{"compound": "ZnHg3CdSe5", "space_group": "Imm2, no. 44", "method": "DFT-r2SCAN", "unit cell volume [Å³]": 560.3, "number of formula units Z": 2, "volume per atom [Å³]": 28.01}
{"compound": "Nb2W2C3", "space_group": "C2/m, no. 12", "method": "MACE-MPA-0 (machine-learned potential)", "unit cell volume [Å³]": 169.7, "number of atoms in the cell": 14}
{"compound": "NbP", "space_group": "I4_1md, no. 109", "method": "DFT (LDA)", "unit cell volume (8 atoms) [Å³]": 122.2}
{"compound": "PdBa", "space_group": "Cmcm, no. 63", "method": "vdW-DF2", "unit cell volume (Z = 4) [Å³]": 274.2, "volume per atom [Å³]": 34.28}
{"compound": "Al2NiCoRu2", "space_group": "P2/m, no. 10", "method": "DFT-PBE", "unit cell volume [Å³]": 75.93, "number of formula units Z": 1}
{"compound": "Ir2SnSb", "space_group": "P-6m2", "method": "DFT-r2SCAN", "unit cell volume (4 atoms) [Å³]": 77.76}
{"compound": "InGa5NPAs4", "space_group": "Pmm2", "method": "MACE-MPA-0 (machine-learned potential)", "unit cell volume (12 atoms) [Å³]": 260.2}
{"compound": "InCrSe2", "space_group": "R-3m", "method": "DFT-r2SCAN", "unit cell volume (hexagonal axes, 12 atoms) [Å³]": 284.3, "volume per atom [Å³]": 23.69}
{"compound": "As2IrCoO6", "space_group": "P4mm, no. 99", "method": "rev-vdW-DF2", "unit cell volume [Å³]": 115.5, "number of formula units Z": 1}
{"compound": "Ru2LaP2", "space_group": "Immm, no. 71", "method": "DFT-r2SCAN", "unit cell volume [Å³]": 742.0, "number of atoms in the cell": 40, "volume per atom [Å³]": 18.55}
{"compound": "AlMg", "space_group": "R-3m, no. 166", "method": "PW91", "unit cell volume (hexagonal axes) [Å³]": 117.6, "number of atoms in the cell": 6}
{"compound": "Ta3Zr5C4", "space_group": "Cm, no. 8", "method": "MS-PBEl", "unit cell volume (24 atoms) [Å³]": 379.8}